Calculations on cubic lanthanum dihydride (+1% biaxial strain in the (001) plane, other dimensions held) with DFT (PBE) yield a minimum optical phonon frequency ω_min at the Γ point (imaginary modes negative) of 777.4 1/cm.
Calculations on distrontium silicide (Sr2Si) (Pnma, #62) with DFT (PBEsol) yield a ΘD (elastic) of 238.3 K.
Calculations on Ba2HgAs2 (Pmmn) (gap: HSE06, wavelength: 1310, thickness: 500) with r²SCAN with independent particles and HSE06's gap yield an ε∞ (IPA) of 11.14.
With DFT (PBEsol), we obtain for L10 NiCu (P4/mmm, #123) a volume per atom of 10.8 Å³/atom.
With DFT (PBEsol), we obtain for zircon-type lutetium orthoarsenate (remark: doubtful) a mean As-site bond distance (CN = 4) of 1.708 Å.
Calculations on CsCdP (P4/nmm) with DFT (PBE) yield a computed Eg^dir of 0.56 eV.
With r²SCAN+rVV10, we obtain for KBiP2Se6 (Pc) a theoretical density of 4.91 g cm⁻³ and a cohesive energy (E_coh) of 3.16 eV/atom.
Calculations on BaCu2 (P6/mmm, #191) with r2SCAN meta-GGA yield an ω_log (r2SCAN) of 10.3 meV and a r2SCAN-calculated λ × mean-squared phonon energy of 33 meV².
With DFT (PBE), we obtain for hcp Y (P63/mmc) a minimum optical phonon frequency ω_min at the Γ point (imaginary modes negative) of 87.78 1/cm.
With r²SCAN+rVV10, we obtain for LiAlH (P4/mmm, #123) a theoretical density of 1.71 g cm⁻³, an E_hull (compound itself excluded from the hull) of 131 meV per atom, a cohesive energy (E_coh) of 2.76 eV/atom and a total DOS at the Fermi energy of 0.16 per eV per atom.
With r2SCAN meta-GGA, we obtain for NaBa(CO3)F (P-6m2, #187) an enthalpy of formation of -2.56 eV/atom.
With DFT-LDA, we obtain for a neutral F interstitial in Hf3GeO8 (P-43m) (24-atom cell, from the pure elements) (remark: doubtful: it includes the strain energy of another functional's geometry) a formation energy of 0.13 eV.
With PBEsol+DMFT at 1200 K with a fixed double counting, paramagnetic, we obtain for Co3Ni (P63/mmc) (double counting: fixed, kelvin: 1200) an Eg (DMFT, paramagnetic) of 0.0 eV, a DMFT mass renormalization of 2.0, a DMFT electronic specific heat coefficient per formula unit of 76.6 mJ/(mol K²), a largest long-time local moment (z component, paramagnetic DMFT) of 1.0 Bohr magnetons and a largest DMFT instantaneous local moment m_inst along the spin quantisation axis of 1.64 Bohr magnetons.
With MACE-MPA-0 (machine-learned potential), we obtain for BaGaSnH (P3m1, #156) a minimum optical phonon frequency ω_min at the Γ point (imaginary modes negative) of 86.70 1/cm.
With DFT-LDA, we obtain for Ca2H2Br (P-3m1, #164) a volume per atom of 17.0 Å³/atom.
With r2SCAN meta-GGA, we obtain for CdSb2O6 (P-31m, #162) a theoretical density of 6.49 g cm⁻³, an E_hull (compound itself excluded from the hull) of -47 meV per atom and a cohesive energy (E_coh) of 4.12 eV/atom.